First-principles data

r²SCAN+rVV10 predicts that P4/mmm CoPt(100) on Pn-3m Ag2O(110) has a minimum atom–atom distance between film and substrate of 1.85 Å and an interfacial dipole of 0.62 eV.
r2SCAN predicts that PrCuSi [P63/mmc] has a mass density of 6.21 g/cm^3, an energy above the lowest-energy combination of other phases of -39 meV/atom and an electronic density of states at the Fermi level N(EF) of 0.41 per eV per atom.
Boltzmann equation in PET-MAD, on a structure that the potential relaxed and DFT didn't gives TiSnO₄ [I4₁md, tetragonal] (temperature: 300) a κC/(κP + κC) at 300 K (phonon BTE, ML potential) of 14.84 %, a 4ph share of the total scattering rate of heat-carrying phonons at 300 K (phonon BTE with an ML potential) of 19.4 %, a phonon mean free path at 50% cumulative lattice thermal conductivity at 300 K (BTE, machine-learning potential) of 9.1 nm, a BTE-calculated a-axis lattice thermal conductivity κL at T = 300 K using a machine learning potential (MLP) of 4.97 W/mK, a phononic thermal conductivity κph parallel to the crystallographic b axis at 300 K from the BTE with a machine learning potential (MLP) of 4.97 W/mK and a lattice thermal conductivity along the c axis at 300 K (BTE, MLIP) of 6.13 W/mK.
r2SCAN predicts that Y₂MnFeSi₂ [P4̄m2, tetragonal] has a magnetic moment per atom of 0.00 μB/atom.
r2SCAN predicts that Ni₂ZnGe₂ [P3̄m1, trigonal] has a Ni–Ge nearest-neighbor distance of 2.35 Å and a Ni–Zn nearest-neighbor distance of 2.48 Å.
r2SCAN predicts that a random substitutional alloy of CuB₀.₃₇₅In₀.₆₂₅Se₂ [I4̄2d, tetragonal] has a ΔH_mix of 45.6 meV/atom, a ΔH_mix/[x(1 − x)] of 0.778 eV per shared site, a mass density of 5.75 g/cm^3 and a deviation from Vegard's law, (V − V_Vegard)/V_Vegard of -0.1 %.
r2SCAN gives Ni₆IrPd [P4/mmm, tetragonal] a density of electronic states at εF of 1.13 per eV per atom.
r2SCAN predicts that foordite (tin niobate) has a computed energy gap of 1.93 eV. In experiments on SnNb2O6 (C2/c), the optical gap is 2.3 eV (powder, diffuse reflectance).